With r²SCAN+rVV10, we obtain for C20H10Cl2N2O2 in No. 2 an E_f of -0.1 eV atom⁻¹.

With DFT (r2SCAN), we obtain for Pt4YLaGe4 in No. 99 an E_f of -1.0 eV atom⁻¹.

Calculations on BaHOI in No. 186 with PBEsol+D3(BJ) (remark: doubtful: it includes the strain energy of another functional's geometry) yield an E_f of -2.0 eV atom⁻¹.

Calculations on wulfenite (MoPbO4) with vdW-DF3-opt2 yield an E_f of -2.0 eV atom⁻¹. Measurements on it find a formation enthalpy of -1051.9 kJ/mol (wulfenite, 298.15 K).

With DFT (r2SCAN), we obtain for AuHoO3 in No. 11 an E_f of -2.1 eV atom⁻¹.

With HSE06+D3, we obtain for ordered Hg0.5Cd0.5Te in No. 160 an E_f of -0.3 eV atom⁻¹.

Calculations on Ag3HBr4 in No. 4 with r²SCAN+rVV10 yield an E_f of -0.3 eV atom⁻¹.

Calculations on SrCu2O2 in I41/amd with DFT (r2SCAN) yield an E_f of -1.5 eV atom⁻¹.

With DFT (PBEsol), we obtain for CuCaCsSe2 in No. 67 an E_f of -1.1 eV atom⁻¹.

With r²SCAN+rVV10, we obtain for C2H6Cd3I6N2O2 in No. 58 an E_f of -0.6 eV atom⁻¹.

With r²SCAN+rVV10, we obtain for SmPmRb2Te4 in No. 10 an E_f of -1.7 eV atom⁻¹.

Calculations on CoPbK2Cl6 in No. 2 with r²SCAN+U+rVV10 yield an E_f of -1.6 eV atom⁻¹.

With DFT (r2SCAN), we obtain for PtPdNa4H4 in No. 123 an E_f of -0.3 eV atom⁻¹.

With DFT-LDA, we obtain for NiSi2 in Fm-3m an E_f of -0.5 eV atom⁻¹. Measurements on it find a formation enthalpy of -20.85 kcal/mol (298 K).

Calculations on CoZr6Se2 in No. 189 with optPBE-vdW yield an E_f of -0.7 eV atom⁻¹.

With DFT (r2SCAN), we obtain for MgCa6Sr2 in No. 187 an E_f of 0.1 eV atom⁻¹.

With DFT (r2SCAN), we obtain for Sc4Ni2RuGa in R-3m an E_f of -0.6 eV atom⁻¹.

Calculations on AlNiRh2 in No. 123 with DFT (r2SCAN) yield an E_f of -0.6 eV atom⁻¹.

Calculations on Sn4S5 in No. 87 with r²SCAN+rVV10 yield an E_f of -0.4 eV atom⁻¹.

Calculations on C28H10F8Te4 in P21/c with r²SCAN+D3(BJ)+SOC yield an E_f of -0.2 eV atom⁻¹.

Calculations on AgCNSe in No. 58 with DFT (r2SCAN) yield an E_f of 0.3 eV atom⁻¹.

With r²SCAN+rVV10, we obtain for Sr2LaIn5As6 in P3m1 an E_f of -0.9 eV atom⁻¹.

With r²SCAN+rVV10, we obtain for C11H23FeN2SSi2 in No. 2 an E_f of -0.2 eV atom⁻¹.

Calculations on alpha-ThSi2-type LaSi2 in I41/amd with vdW-DF-cx yield an E_f of -0.7 eV atom⁻¹. Measurements on it find a formation enthalpy of -44.4 kcal/mol (298 K).

Calculations on InSc2Si in No. 38 with DFT (r2SCAN) yield an E_f of -0.6 eV atom⁻¹.

Calculations on NiNb2Ge in No. 11 with DFT (r2SCAN) yield an E_f of -0.4 eV atom⁻¹.

With PET-MAD-S 1.6 (machine-learned potential), we obtain for AlSnMg6 in No. 123 an E_f of -0.1 eV atom⁻¹.

Calculations on Ni3Si in No. 225 with DFT (r2SCAN) yield an E_f of -0.4 eV atom⁻¹. Experiment gives Ni3Si (Pm-3m) a formation enthalpy of -149 kJ/mol (298 K).

Calculations on Ge3SeTe2 in No. 156 with PET-OMAD-S (machine-learned potential) yield an E_f of -0.1 eV atom⁻¹.

With DFT (r2SCAN), we obtain for MoGeSi in No. 129 an E_f of -0.3 eV atom⁻¹.

Calculations on GaSc2P in No. 63 with DFT (r2SCAN) yield an E_f of -1.2 eV atom⁻¹.

With r²SCAN+rVV10, we obtain for MoRb2Cl4Br2 in No. 139 an E_f of -1.7 eV atom⁻¹.